- Nb2 Rh1 Zr2 [I4/mmm]: DFT-r2SCAN Fermi velocity (RMS average) 3.94 10⁵ m/s, unscreened plasma frequency along a 5.19 eV, b-axis plasma energy ħω_p 5.19 eV, c-axis plasma frequency 3.02 eV
- Pt3Au [Pm-3m]: DFT-r2SCAN Fermi velocity (RMS average) 5.58 10⁵ m/s, unscreened plasma frequency along a 6.89 eV, b-axis plasma energy ħω_p 6.89 eV, c-axis plasma frequency 6.89 eV
- NaSn2As2 [R-3m]: DFT-r2SCAN Fermi velocity (RMS average) 4.72 10⁵ m/s, unscreened plasma frequency along a 2.98 eV, b-axis plasma energy ħω_p 2.98 eV, c-axis plasma frequency 1.94 eV
- In2GeAs [P-4m2]: DFT-r2SCAN Fermi velocity (RMS average) 7.51 10⁵ m/s, unscreened plasma frequency along a 4.39 eV, b-axis plasma energy ħω_p 4.39 eV, c-axis plasma frequency 2.45 eV
- HfTiAl2 [I4/mmm]: DFT-r2SCAN Fermi velocity (RMS average) 4.16 10⁵ m/s, unscreened plasma frequency along a 4.19 eV, b-axis plasma energy ħω_p 4.19 eV, c-axis plasma frequency 4.10 eV